First-principles data

formula, symmetry, functional, result
Cd4MgSeS4, "I-4, tetragonal", HSE06, volume of the conventional unit cell 510.6 Å³; number of formula units Z 2; volume per atom 25.53 Å³
ferroelectric lithium tantalate, -, r2SCAN, "unit-cell volume (hexagonal axes, Z = 6) 315.3 Å³"
M-type LuTaO4, C2/c, r²SCAN+rVV10, conventional cell volume (Z = 4) 281.1 Å³; volume per atom 11.71 Å³
potassium hexafluorostannate (K2SnF6), "Fm-3m, cubic", r2SCAN, unit cell volume (36 atoms) 592.8 Å³; volume per atom 16.47 Å³
BaCdAu2Zn, F222, vdW-DF-C09, unit cell volume (Z = 4) 472.8 Å³
Ti11RhB24, R-3m, r2SCAN, volume of the unit cell (hexagonal axes) 922.3 Å³; number of atoms in the cell 108
Sn3ZrO8, "Cm, monoclinic", HSE06, unit cell volume 339.9 Å³; number of atoms in the cell 24
CrKRb2I6, "P-3m1, trigonal", r2SCAN, cell volume V 487.9 Å³; number of atoms in the cell 10
AuAgK2S2, "P2_1/c, monoclinic", r²SCANh, unit cell volume (12 atoms) 376.9 Å³
Rh4SiAs3, "Pm, monoclinic", r2SCAN, unit cell volume (Z = 1) 121.0 Å³
Ru3ZrC, "Pm-3m, cubic", r2SCAN, unit cell volume (5 atoms) 67.55 Å³
AuPdBa4, "C2/c, monoclinic", SevenNet-l3i5 (machine-learned potential), conventional cell volume (Z = 4) 1170 Å³
Ga3AuMg3Ge2, "P-62m, hexagonal", PBEsol, unit cell volume 163.6 Å³; number of atoms in the cell 9
manganese tetrafluoride (MnF4), "I4_1md, tetragonal", r2SCAN, unit cell volume 227.2 Å³; number of atoms in the cell 20
barium aluminum niobate (Ba2AlNbO6), "Fm-3m, cubic", r2SCAN, volume of the conventional unit cell (40 atoms) 506.8 Å³; volume per atom 12.67 Å³
AlScYIn, "F-43m, cubic", PBEsol, volume of the unit cell (16 atoms) 355.3 Å³
ThMg4S6, "Cmcm, orthorhombic", r2SCAN, conventional cell volume 855.8 Å³; number of formula units Z 4
A15 PtMo3, "Pm-3n, cubic", PBEsol, conventional cell volume (Z = 2) 121.7 Å³
Rb2NiF6, Fm-3m, SevenNet-l3i5 (machine-learned potential), cell volume 634.3 Å³; number of atoms in the cell 36; volume per atom 17.62 Å³
In2CoSc3, "P4/mmm, tetragonal", BEEF-vdW, cell volume (6 atoms) 122.4 Å³
RuTiSi, "Pnma, orthorhombic", PBE, unit cell volume (12 atoms) 175.2 Å³; volume per atom 14.60 Å³
NbZr2Si2, "P4/mbm, tetragonal", r2SCAN, unit cell volume (Z = 2) 177.5 Å³
nickel germanide (NiGe), "P2_13, cubic", MACE-MPA-0 (machine-learned potential), unit cell volume (8 atoms) 103.8 Å³
TaMoCN, Pmn21, MACE-MPA-0 (machine-learned potential), conventional cell volume (8 atoms) 85.52 Å³
Cd2Sc, "P6/mmm, hexagonal", r2SCAN, cell volume V 64.62 Å³; number of formula units Z 1
PoBiBr, P3m1, PET-MAD-S 1.6+D3(BJ) (machine-learned potential), volume of the unit cell 105.8 Å³; number of formula units Z 1; volume per atom 35.25 Å³
V3NbCN3, "P3m1, trigonal", r²SCAN+D3(BJ)-ATM, volume of the conventional unit cell (8 atoms) 73.77 Å³; volume per atom 9.222 Å³
Mg4PCl5, P-62m, WC, unit-cell volume 242.9 Å³; number of formula units Z 1
CaBa2NAs, "P4/mmm, tetragonal", PBEsol, conventional cell volume 138.6 Å³; number of atoms in the cell 5; volume per atom 27.71 Å³
Mg2Sr3BaAs2P2, "Cm, monoclinic", PET-OMAD-S (machine-learned potential), conventional cell volume 562.2 Å³; number of formula units Z 2
CuFr5O2Po, "P4/mmm, tetragonal", PBEsol, unit-cell volume 350.3 Å³; number of formula units Z 1
In3ZnLaBa, "P3m1, trigonal", HSE12, cell volume V 179.4 Å³; number of formula units Z 1